[DFT-r2SCAN] orthorhombic W-Co-Ir compound WCoIr in Imm2, no. 44: volume of the conventional unit cell (Z = 2) = 81.67 Å³
[DFT-r2SCAN] monoclinic nickel vanadium oxide (NiVO4) in C2/m, no. 12: volume of the conventional unit cell (Z = 4) = 262.6 Å³
[r²SCAN+rVV10] hexagonal La-Pt-Ga compound LaPt3Ga2 in P6/mmm, no. 191: volume of the conventional unit cell (Z = 1) = 108.9 Å³
[DFT-HSE06] hexagonal indium vanadium nickel selenide (In3V2NiSe6) in P-62m, no. 189: volume of the conventional unit cell = 273.9 Å³, number of atoms in the cell = 12
[WC] cubic barium ruthenium hydride (Ba2RuH6) in Fm-3m, no. 225: volume of the conventional unit cell (Z = 4) = 503.0 Å³, volume per atom = 13.97 Å³
[DFT-r2SCAN] tetragonal TaO2F in P4/mmm, no. 123: volume of the conventional unit cell = 60.48 Å³, number of formula units Z = 1
[DFT-r2SCAN] rhombohedral vanadium chromium silicide (V3Cr3Si2) in R32, no. 155: volume of the conventional unit cell (hexagonal axes, Z = 3) = 286.5 Å³, volume per atom = 11.94 Å³
[DFT (LDA)] monoclinic HfGeSiS6 in P2, no. 3 (remark: doubtful: it relaxed to a cell whose proportions differ from the given one's by over 8%): volume of the conventional unit cell (Z = 1) = 266.8 Å³
[DFT-r2SCAN] zinc-blende GaAs in F-43m: volume of the conventional unit cell = 181.9 Å³, number of formula units Z = 4
[PET-OMat-S (machine-learned potential)] trigonal Mn9Cu3CN2 in P-3m1, no. 164: volume of the conventional unit cell (Z = 1) = 167.5 Å³
[DFT-r2SCAN] monoclinic cesium rubidium gold phosphide (Cs3RbAu2P2) in Pm, no. 6: volume of the conventional unit cell (8 atoms) = 274.6 Å³
[r²SCAN+rVV10] monoclinic Pb2SiO4 in C2, no. 5: volume of the conventional unit cell (14 atoms) = 270.3 Å³
[DFT-PBEsol] tetragonal Nb-Cu-Ag compound NbCu2Ag in P4/mmm, no. 123: volume of the conventional unit cell (Z = 1) = 57.22 Å³
[DFT-r2SCAN] orthorhombic HgGeSe in Pmn21, no. 31 (remark: doubtful: it relaxed to a cell whose proportions differ from the given one's by over 8%): volume of the conventional unit cell = 166.5 Å³, number of formula units Z = 2
[MACE-MPA-0 (machine-learned potential)] tetragonal Lu-Co-Rh-Ni compound Lu6CoRhNi4 in I4/mmm, no. 139: volume of the conventional unit cell (Z = 2) = 435.5 Å³
[DFT-PBEsol] monoclinic Y2ScIrGa3SnGe in Pm, no. 6: volume of the conventional unit cell (9 atoms) = 174.6 Å³
[DFT-r2SCAN] triclinic La2As4O9 in P-1, no. 2: volume of the conventional unit cell (Z = 2) = 496.2 Å³
[DFT-PBEsol] rhombohedral sodium molybdenum selenide (NaMo6Se8) in R-3, no. 148: volume of the conventional unit cell (hexagonal axes) = 910.4 Å³, number of atoms in the cell = 45
[optPBE-vdW] hexagonal Au-In compound Au5In in P-6m2, no. 187: volume of the conventional unit cell (Z = 1) = 115.3 Å³
[DFT-HSE06] rhombohedral CdInAsS in R3m, no. 160: volume of the conventional unit cell (hexagonal axes) = 325.2 Å³, number of atoms in the cell = 12
[PET-OMat-S (machine-learned potential)] CdHgSe2 in R3m: volume of the conventional unit cell (hexagonal axes) = 364.3 Å³, number of formula units Z = 3, volume per atom = 30.36 Å³
[r²SCAN+rVV10] zinc-blende SnSb: volume of the conventional unit cell = 313.2 Å³, number of formula units Z = 4
[r²SCAN+rVV10] tetragonal lanthanum silver telluride (LaAgTe2) in P-421m, no. 113: volume of the conventional unit cell (8 atoms) = 263.6 Å³
[DFT-HSE06] orthorhombic cadmium mercury zinc sulfide (CdHg2ZnS4) in Amm2, no. 38: volume of the conventional unit cell = 388.9 Å³, number of formula units Z = 2